Compound & Space group & Method & Result \\
\hline
La3WN5 & I4/mcm & r2SCAN & elastic constant C11 207 GPa; elastic constant C12 62.6 GPa; elastic constant C13 95.4 GPa; elastic constant C33 245 GPa; elastic constant C44 76.8 GPa; elastic constant C66 49.8 GPa \\
Bi₄MnTe₇ & #12 & r2SCAN+rVV10 & elastic constant C44 8.3 GPa; elastic constant C55 16.5 GPa; elastic constant C66 30.8 GPa; elastic constant C15 0.8 GPa; elastic constant C25 1.0 GPa; elastic constant C35 2.9 GPa \\